DFT results

When cubic iron nickel silicide Fe<sub>3</sub>NiSi (space group P2<sub>1</sub>3) is calculated with r²SCAN+DMFT at 600 K with a fixed double counting, the magnetic ions' share of the states at the poorer edge of the gap by DMFT, taken as 0 if there is no gap or a wide band sets it is 0.00 % and the mean lasting moment of the Fe atoms by DMFT is 1.37 μB.

When non-crystalline 34.9In<sub>2</sub>O<sub>3</sub>–23.8Ga<sub>2</sub>O<sub>3</sub>–41.3ZrO<sub>2</sub> (mol%) is calculated with r²SCAN+rVV10 (remark: a learned potential made the glass; this method failed its lab check; its conductivities tend to be low), the Allen-Feldman thermal conductivity (600 K) is 0.987 W/(m K).

We ran r²SCAN+rVV10 on rhombohedral gallium zirconium sulfide GaZr<sub>4</sub>S<sub>8</sub> (space group R-3m) and found that its reflectance (450 nm) is 42 %, its reflectance (550 nm) is 31 %, its reflectance (633 nm) is 27 % and its reflectance (650 nm) is 27 %.

When a two-dimensional (2D) nanosheet of orthorhombic OsOCl<sub>2</sub> (space group Immm) (1L) is calculated with r²SCAN+D3(BJ), the density of states within about 0.2 eV of the Fermi level is 0.215 states/eV per atom.

When monoclinic ordered Y<sub>3</sub>PtSe<sub>1.5</sub>S<sub>0.5</sub> (space group C2/m) is calculated with r²SCAN, the mean Bader charge (Y) is 1.80 e, the mean Bader charge (Pt) is -2.37 e, the mean Bader charge (Se) is -1.50 e and the mean Bader charge (S) is -1.57 e.

When monoclinic CoNiAuAgSn<sub>4</sub> (space group Cm) is calculated with GGA-PBEsol, the density of states within about 0.2 eV of the Fermi level is 0.549 states/eV per atom.

We ran r²SCAN+rVV10 on tetragonal ZnGa<sub>2</sub>SiSb<sub>4</sub> (space group I-42m) and found that its bulk modulus is 58 GPa.

We ran GGA-PBEsol on orthorhombic strontium palladium phosphide Sr<sub>4</sub>Pd<sub>5</sub>P<sub>5</sub> (space group Cmcm) and found that its electron phonon coupling lambda is 0.36, its three lowest branches share of lambda is 4 %, its superconducting temperature is 0.12 K, its superconducting temperature anisotropic is 0.14 K, its superconducting temperature by McMillan's formula is 0.14 K and its superconducting temperature by Allen and Dynes formula is 0.14 K.

We ran r²SCAN+rVV10 shifted to the HSE06 gap on C19H13BrO (space group P-1) and found that its refractive index at long wavelengths is 1.95, its electronic permittivity is 3.82, its refractive index at 589 nm is 2.08, its birefringence at long wavelengths is 0.669, its birefringence at 589 nm is 0.868 and its Abbe number is 7.8.

When a (001) slab of tetragonal scandium nickel phosphide ScNi<sub>2</sub>P<sub>2</sub> (space group I4/mmm) (half a plane of Sc termination above P) is calculated with r²SCAN, the outer atoms move out from slab middle (Sc) is -0.36 Å.

We ran HSE06 with spin-orbit coupling on orthorhombic cadmium telluride CdTe (space group Pbca) and found that its calculated band gap is 1.41 eV. Experiment gives CdTe (phase not stated) a band gap of 1.44 eV (300 K, direct; zincblende and wurtzite not distinguished).

We ran DFT-LDA on monoclinic Ag<sub>2</sub>GeS<sub>3</sub> (space group Cc) ((001)-plane biaxial strain: +1.5%) and found that its hole mass (harmonic mean over directions) is 0.219 m_e.